{"formula": "BaSr3Ni2H8", "sg": "Amm2", "xc": "vdW-DF3-opt2", "unit cell volume (28 atoms) [Å³]": 411.8, "volume per atom [Å³]": 14.71}
{"formula": "tetragonal SiS2", "sg": "No. 122", "xc": "MACE-MPA-0+D3(BJ) (machine-learned potential)", "unit cell volume [Å³]": 257.7, "number of formula units Z": 4}
{"formula": "orthorhombic NaLiSe", "sg": "No. 62", "xc": "HSE06", "unit cell volume [Å³]": 234.0, "number of atoms in the cell": 12}
{"formula": "tetragonal TlCu4Se3", "sg": "No. 123", "xc": "PBEsol", "unit cell volume [Å³]": 148.2, "number of atoms in the cell": 8}